crystal	symmetry	system	method	remark	result
β-silicon nitride	-	Mg on the Si site paired with Ge on the Si site (Mg_Si–Ge_Si)	HSE06	the host may rearrange around Ge_Si–Mg_Si(+1)	binding energy (positive if they attract) (Fermi level at the valence band's top) 0.15 eV
h-boron nitride	P6₃/mmc, hexagonal	Mg on the B site paired with C on the N site (Mg_B–C_N)	HSE06	C_N–Mg_B(-1) has rearranged away from the named sites	binding energy (positive if they attract) (C_N(0) + Mg_B(-1) → C_N–Mg_B(-1)) 0.67 eV
HZO	Pc, monoclinic	Sr on the Hf site paired with F on the O site (Sr_Hf–F_O), modeled as an ordered alloy	r2SCAN	the host may rearrange around F_O–Sr_Hf(+2); the host may rearrange around Sr_Hf(+1)	binding energy (positive if they attract) (F_O(+1) + Sr_Hf(+1) → F_O–Sr_Hf(+2)) 0.43 eV
monoclinic zirconium dioxide	-	O vacancy paired with Y on the Zr site (V_O–Y_Zr)	HSE06	-	binding energy (positive if they attract) (Y_Zr(-1) + v_O(+2) → Y_Zr–v_O(+1)) 0.63 eV; binding energy (positive if they attract) (Y_Zr(-1) + v_O(+1) → Y_Zr–v_O(0)) 0.42 eV; binding energy (positive if they attract) (Y_Zr(-1) + v_O(0) → Y_Zr–v_O(-1)) -0.03 eV
monoclinic hafnia	P2₁/c, monoclinic	In on the Hf site paired with F on the O site (In_Hf–F_O)	r2SCAN	-	binding energy (positive if they attract) (F_O(+1) + In_Hf(-1) → F_O–In_Hf(0)) 0.52 eV; binding energy (positive if they attract) (F_O(-1) + In_Hf(-1) → F_O–In_Hf(-2)) 1.06 eV
bixbyite indium(III) oxide	-	F interstitial paired with C on the O site (Fᵢ–C_O)	PBE0	C_O–F_i(+3) can rearrange into a lower defect; C_O–F_i(+3) may not be converged; the host may rearrange around C_O(+4); F_i can rearrange into a lower defect	binding energy (positive if they attract) (C_O(+4) + F_i(-1) → C_O–F_i(+3)) 1.27 eV
hexagonal La2O3	P-3m1	N on O's site next to N on O's site	HSE06	a level of N_O–N_O may be missing	binding energy (positive if they attract) (N_O(-1) + N_O(-1) → N_O–N_O(-2)) -0.14 eV
4H-silicon carbide	P6₃mc, hexagonal	C vacancy paired with Ge on the Si site (V_C–Ge_Si)	HSE06	-	binding energy (positive if they attract) (Ge_Si(0) + v_C(+2) → Ge_Si–v_C(+2)) 0.49 eV; binding energy (positive if they attract) (Ge_Si(0) + v_C(+1) → Ge_Si–v_C(+1)) 0.51 eV; binding energy (positive if they attract) (Ge_Si(0) + v_C(0) → Ge_Si–v_C(0)) 0.55 eV; binding energy (positive if they attract) (Ge_Si(0) + v_C(-1) → Ge_Si–v_C(-1)) 0.59 eV; binding energy (positive if they attract) (Ge_Si(0) + v_C(-2) → Ge_Si–v_C(-2)) 0.62 eV
α-quartz SiO2	P3221	vacancy of Si next to interstitial Li	HSE06	the host may rearrange around v_Si–Li_i(-1)	binding energy (positive if they attract) (Fermi level at mid-gap) 3.21 eV
InGaZnO4	P2/m	Hf on In's site next to Li on Zn's site, an ordered alloy	r2SCAN	-	binding energy (positive if they attract) (Hf_In(+1) + Li_Zn(-1) → Hf_In–Li_Zn(0)) 0.48 eV
diamond (carbon)	-	native C interstitial paired with substitutional Sn (Cᵢ–Sn_C)	r2SCAN	Sn_C–C_i(0) may not be converged	binding energy (positive if they attract) (Sn_C(0) + C_i(0) → Sn_C–C_i(0)) 2.11 eV
hexagonal gallium(III) nitride	-	C on the N site paired with As on the N site (C_N–As_N)	r2SCAN	-	binding energy (positive if they attract) (As_N(+1) + C_N(+1) → As_N–C_N(+2)) 0.66 eV; binding energy (positive if they attract) (As_N(+1) + C_N(0) → As_N–C_N(+1)) 0.91 eV; binding energy (positive if they attract) (As_N(0) + C_N(0) → As_N–C_N(0)) 0.59 eV; binding energy (positive if they attract) (As_N(0) + C_N(-1) → As_N–C_N(-1)) 0.00 eV
diamond cubic silicon	-	substitutional S paired with substitutional Ge (S_Si–Ge_Si)	HSE06	-	binding energy (positive if they attract) (Ge_Si(0) + S_Si(+2) → Ge_Si–S_Si(+2)) 0.10 eV; binding energy (positive if they attract) (Ge_Si(0) + S_Si(+1) → Ge_Si–S_Si(+1)) 0.13 eV; binding energy (positive if they attract) (Ge_Si(0) + S_Si(0) → Ge_Si–S_Si(0)) 0.07 eV
2H-tungsten disulphide	-	N on the S site paired with Mo on the W site (N_S–Mo_W)	HSE06	-	binding energy (positive if they attract) (Fermi level at the valence band's top) -0.08 eV; binding energy (positive if they attract) (Fermi level at mid-gap) -0.09 eV; binding energy (positive if they attract) (Fermi level at the conduction band's bottom) -0.09 eV; binding energy (positive if they attract) (between neutral defects) -0.08 eV
calcium fluoride	Fm3̄m, cubic	Y on the Ca site paired with La on the Ca site (Y_Ca–La_Ca)	HSE06	the host may rearrange around La_Ca–Y_Ca(0)	binding energy (positive if they attract) (between neutral defects) 1.06 eV
wurtzite beryllia	-	beryllium divacancy (V_Be–V_Be)	r2SCAN	v_Be–v_Be(-3) may not be converged; v_Be–v_Be can rearrange into a lower defect	binding energy (positive if they attract) (v_Be(-2) + v_Be(-1) → v_Be–v_Be(-3)) -0.67 eV
zinc-blende gallium(III) arsenide	-	As vacancy paired with Mg on the Ga site (V_As–Mg_Ga)	HSE06	v_As can rearrange into a lower defect	binding energy (positive if they attract) (Fermi level at the valence band's top) 1.11 eV; binding energy (positive if they attract) (Fermi level at mid-gap) 0.91 eV; binding energy (positive if they attract) (Fermi level at the conduction band's bottom) 0.36 eV; binding energy (positive if they attract) (between neutral defects) 1.86 eV
quartz-type germania	-	Ge vacancy paired with Si on the Ge site (V_Ge–Si_Ge)	r2SCAN	the host may rearrange around Si_Ge–v_Ge(-2); Si_Ge–v_Ge can rearrange into a lower defect; v_Ge can rearrange into a lower defect	binding energy (positive if they attract) (Si_Ge(0) + v_Ge(-2) → Si_Ge–v_Ge(-2)) -0.13 eV
zinc-blende indium(III) phosphide	F4̄3m, cubic	Se on the P site paired with a P antisite on the In site (Se_P–P_In)	HSE06	-	binding energy (positive if they attract) (P_In(+1) + Se_P(+1) → P_In–Se_P(+2)) -0.08 eV; binding energy (positive if they attract) (P_In(0) + Se_P(+1) → P_In–Se_P(+1)) 0.82 eV
cuprite copper(I) oxide	-	Zn on the Cu site paired with Cl on the O site (Zn_Cu–Cl_O)	HSE06	-	binding energy (positive if they attract) (Cl_O(+1) + Zn_Cu(0) → Cl_O–Zn_Cu(+1)) 0.32 eV
zinc-blende SiGe	-	H interstitial paired with P on the Ge site (Hᵢ–P_Ge), modeled as an ordered alloy	HSE06	-	binding energy (positive if they attract) (P_Ge(+1) + H_i(-1) → P_Ge–H_i(0)) 0.85 eV
rutile TiO2	P42/mnm	Mg on Ti's site next to Nb on Ti's site	HSE06	sensitive to the host's soft mode	binding energy (positive if they attract) (Fermi level at mid-gap) 0.05 eV; binding energy (positive if they attract) (Fermi level at the host's own trapped electron's level) -0.07 eV; binding energy (positive if they attract) (between neutral defects) 2.66 eV
hafnon (hafnium orthosilicate)	-	Y on the Hf site paired with a Si antisite on the Hf site (Y_Hf–Si_Hf)	HSE06	the host may rearrange around Si_Hf–Y_Hf(+1); the host may rearrange around Si_Hf(+2)	binding energy (positive if they attract) (Fermi level at the valence band's top) 0.54 eV
wurtzite zinc(II) oxide	P6₃mc, hexagonal	O vacancy paired with In on the Zn site (V_O–In_Zn)	HSE06	-	binding energy (positive if they attract) (Fermi level at the valence band's top) -1.29 eV; binding energy (positive if they attract) (Fermi level at mid-gap) -0.16 eV; binding energy (positive if they attract) (Fermi level at the conduction band's bottom) 0.57 eV; binding energy (positive if they attract) (between neutral defects) 0.57 eV